DFT results

crystal & space group & theory & remark & result \\
\hline
Ga$_3$NiRu$_2$Zr$_3$ & No. 189 & DFT (PBEsol) & - & volume of the conventional unit cell 144.8 Å³; number of formula units Z 1 \\
AgIrHf & No. 63 & SevenNet-0 (machine-learned potential) & doubtful: it relaxed to a cell whose proportions differ from the given one's by over 8% & volume of the conventional unit cell (Z = 4) 212.5 Å³; volume per atom 17.71 Å³ \\
Y$_3$LiSe$_4$ & No. 139 & LAK & - & volume of the conventional unit cell (Z = 2) 388.2 Å³ \\
NbPbF$_6$ & No. 225 & PET-MAD-S 1.6 (machine-learned potential) & - & volume of the conventional unit cell (Z = 4) 702.2 Å³ \\
W$_2$Nb & No. 69 & vdW-DF-C09 & - & volume of the conventional unit cell (12 atoms) 195.7 Å³ \\
ReW$_3$ & No. 223 & DFT (PBEsol) & - & volume of the conventional unit cell 124.8 Å³; number of atoms in the cell 8 \\
KNiH$_9$C$_2$O$_{10}$ & No. 2 & r2SCAN+U & - & volume of the conventional unit cell 205.4 Å³; number of atoms in the cell 23; volume per atom 8.930 Å³ \\
HgAu$_2$GeTe$_4$ & No. 121 & HSE06 hybrid DFT & - & volume of the conventional unit cell 505.3 Å³; number of atoms in the cell 16 \\
SiGe5N8 & Pm & PET-MAD-S 1.6+D3(BJ) (machine-learned potential) & - & volume of the conventional unit cell (14 atoms) 166.3 Å³ \\
FeCo$_2$SbO$_6$ & No. 33 & r2SCAN+U & - & volume of the conventional unit cell (Z = 4) 447.2 Å³ \\
AgPt$_3$Ti$_2$ & No. 123 & r2SCAN meta-GGA & - & volume of the conventional unit cell 934.2 Å³; number of formula units Z 10 \\
InF$_2$ & No. 12 & r2SCAN meta-GGA & - & volume of the conventional unit cell 177.6 Å³; number of formula units Z 4 \\
ZnInGaO4 & P21/m & r2SCAN+rVV10 & - & volume of the conventional unit cell 162.4 Å³; number of atoms in the cell 14; volume per atom 11.60 Å³ \\
Ir2CS & P63/mmc & PET-OMat-S (machine-learned potential) & - & volume of the conventional unit cell (8 atoms) 105.9 Å³ \\
Pb3Sn2Se5 & C2/m & PET-MAD-S 1.6 (machine-learned potential) & - & volume of the conventional unit cell 575.3 Å³; number of formula units Z 2 \\
Cr3Pd12In & P4/mmm & r2SCAN meta-GGA & - & volume of the conventional unit cell (Z = 1) 240.8 Å³ \\